* Al2In3Te6Y [C2/m, #12]: PET-OMAD-S (machine-learned potential) shear modulus (Hill average) 17.52 GPa, Young's modulus (Hill average) 45.24 GPa, highest zone-centre vibration of the computed cell 225.8 cm⁻¹, Poisson's ratio (Hill average) 0.291, longitudinal speed of sound in a polycrystal 3.141 km/s, transverse speed of sound in a polycrystal 1.706 km/s
* BaN2O2Si2 [Pbcn, #60], C_{N}: DD-RSH-CAM transition level above valence band (+1/0) 1.35 eV, transition level below conduction band (+1/0) 4.44 eV, transition level above valence band (0/-1) 3.20 eV, transition level below conduction band (0/-1) 2.59 eV
* C16H10Br2O3 [P-1, #2]: r2SCAN+rVV10 electrons per atom (filled shells, Br 4p) 5.0, band centre from the valence band top (filled shells, Br 4p) -2.37 eV
* glassy Si0.5K0.3Zn0.2O1.35: r2SCAN+rVV10 (remark: a learned potential made the glass; the cells have voids) density 2.71 g/cm³
* GdRhSi [Pnma, #62]: DFT (r2SCAN) largest spin moment within a sphere 7.10 μB, best other order less best altermagnet -7.5 meV per magnetic atom
* CrS6Ti2 [C2/m, #12]: r2SCAN+rVV10 plasma frequency 2.19 eV, rms Fermi velocity 3.60 ×10⁵ m/s, resistivity times mean free path 40.4 ×10⁻¹⁶ Ω m², lowest plasma frequency 1.35 eV, highest plasma frequency 2.96 eV, resistivity times mean free path along best axis 22.8 ×10⁻¹⁶ Ω m²
* Ag2CeCl8Pb [P2/m, #10]: r2SCAN+rVV10 shifted to the HSE06 gap calculated onset above band gap 0.16 eV, onset of direct absorption at 10 per μm 1.59 eV, direct absorption at 589 nm 18 per μm, efficiency of an ideal solar cell 0.5 μm thick by direct absorption 28.0 %
* Li2NbO6Ta [R3, #146]: DFT (r2SCAN) percent change of axes for 1 percent of volume (a) 0.37, percent change of axes for 1 percent of volume (c) 0.25
* ordered CaTe0.25Se0.75 [R-3m, #166]: DFT (PBEsol) static dielectric constant 12.3
* In4Se4Sn [Pa-3, #205]: r2SCAN+rVV10 bulk modulus 30 GPa
* Li10BaMg2 [Fmmm], (010) surface: DFT (r2SCAN) work function 2.92 eV
* In3Al2P4Sb [Imm2], -0.8% uniaxial strain along [100]: DD-r2SCANH calculated band gap 1.35 eV
* CoFeTaTi [F-43m, #216]: DFT (PBEsol) volume 13.3 Å³ per atom
* InO6Y3 [R-3, #148], Be_{i}: r2SCAN, against HSE06's band edges defect's donor level, below the conduction-band bottom 1.17 eV, defect's deepest level, from the nearer band edge 1.17 eV
* SnTe2Zn [P3m1, #156]: rVV10 (remark: without LO-TO splitting) highest zone-center phonon 193 cm⁻¹
* Na5P3Sn [P21/c, #14], at 300 K: DFT (r2SCAN) frequency below which heat is carried in 100 nm grains (50%) 42 cm-1, frequency below which heat is carried in 100 nm grains (90%) 165 cm-1
* AlGeSe [R-3m, #166]: r2SCAN+rVV10 (remark: the crystal is unstable) energy to give off solid Se 1.73 eV per Se atom
* Bi2ZnSe4 [C2/m]: r2SCAN+rVV10 hole mass (along [10−1]) 0.65 m_e, hole mass (along b) 0.81 m_e, hole mass (at 8° from [101]) 1.1 m_e
* BaLi4(0001) slab [P63/mmc, #194], outermost layer 3 Li, subsurface Li: DFT (r2SCAN) work function 2.90 eV
* BGaP2 [P3m1, #156]: M06-SX calculated smallest direct gap 1.909 eV
* BaNNi2Si2 [I4/mmm, #139]: vdW-DF3-opt2 lowest optical phonon at the zone centre (negative if imaginary) 134.8 cm⁻¹
* InSe(010) slab [Pnnm, #58], outermost layer Se, subsurface In: r2SCAN+rVV10 surface energy 0.67 J/m²
* LiTiNbO5 [Pnma]: DFT (r2SCAN) mean surface energy of the equilibrium shape 0.77 J/m², share of the equilibrium shape on its main form of face 43 %, flatness of the equilibrium shape 1.13, elongation of the equilibrium shape 1.02, sphericity of the equilibrium shape 0.89, formation energy of a 5 nm particle -2.894 eV per atom
* CdGe2Se2 [P-3m1, #164]: r2SCAN+rVV10 formation energy -0.35 eV per atom
* Ca3Ga16Mg [Pm, #6]: SevenNet-l3i5 (machine-learned potential) formation energy -0.25 eV per atom
* Sc4TaRh5 [P4/mmm]: DFT (r2SCAN) unscreened plasma energy of free electrons 4.14 eV, least unscreened plasma energy over polarisations 3.77 eV, lowest plasmon 11.65 eV, plasmonic quality −ε1/ε2 at 633 nm 0.36, sunlight absorbed by an opaque piece 41 %, daylight through a 10 nm film 43 %
* CuMn2V3(PO4)6 [P1]: hybrid DFT (HSE06) sizes of the largest moments within atomic spheres (Mn) 4.34 μB, sizes of the largest moments within atomic spheres (Cu) 0.82 μB, sizes of the largest moments within atomic spheres (V) 0.81 μB
* Ba2O6PrSb [R-3, #148]: DFT (r2SCAN) highest polar longitudinal frequency 693 cm-1
* LaPd2Sn2(010) slab [C2/m, #12], 13.6 Å film: DFT (r2SCAN) density of states within about 0.2 eV of the Fermi level 0.530 states/eV per atom
* CsNaZnS2 [C2/c]: hybrid DFT (HSE06) formation energy -1.13 eV per atom
* BaCr4O12Sb2 [I4/m, #87]: hybrid DFT (HSE06) sizes of the largest moments within atomic spheres (Cr) 2.42 μB
* Co3PdTi4 [R-3m, #166]: DFT (r2SCAN) magnetic moment 0.27 μB per atom